First-principles data

With r2SCAN+rVV10, we obtain for PtO2(NO2)(NO3) [P-3] a net magnetic moment of 0.00 μB per formula unit.

Calculations on Sr2ScSb2 [Ibam] with r2SCAN+rVV10 yield a net magnetic moment of 0.00 μB/formula unit.

Calculations on CeNi4IrAs3 [Cmc21] with GGA-PBE yield a magnetic moment per formula unit of 0.00 μB.

With HSEsol, we obtain for KCaP [P4/nmm] a magnetic moment of 0.00 μB/formula unit.

With HSE06, we obtain for Ba2La2O5 [Cmce] a magnetic moment of 0.00 μB per formula unit.

Calculations on YFe4P2 [P42/mnm] with r²SCAN yield a magnetic moment of 10.30 μB/formula unit.

With r2SCAN+D4, we obtain for TaI3Br2 [Pmmn] a total spin moment of 0.00 μB/formula unit.

Calculations on Tl2HgHfSe4 [I-42m] with r2SCAN+rVV10 yield a total spin moment of 0.00 μB/formula unit.

With r²SCAN, we obtain for ScTaB4 [Pbam] a net magnetic moment of 0.00 μB/formula unit.

With r2SCAN+rVV10, we obtain for Nb2Sn5 [C2/m] a net magnetic moment of 0.00 μB per formula unit.

Calculations on Na5YW4O16 [I41/a] with r²SCAN yield a net magnetic moment of 0.00 μB per formula unit.

Calculations on LiSbCr4O8 [Imm2] with HSE06 yield a magnetic moment of 0.00 μB per formula unit.

Calculations on Li4TiS4 [P42/nmc] with r2SCAN+rVV10 yield a total spin moment of 0.00 μB/formula unit.

Calculations on Ho4HfIr5 [P4/mmm] with r²SCAN (remark: 4f moments left out) yield a total spin moment of 0.00 μB/formula unit.

Calculations on Ba2FeOsO6 [Fm-3m] with GGA-PBE yield a magnetic moment per formula unit of 0.00 μB.

With r²SCAN, we obtain for Ba2BiO2(PO4) [Cmc21] a total spin moment of 0.00 μB per formula unit.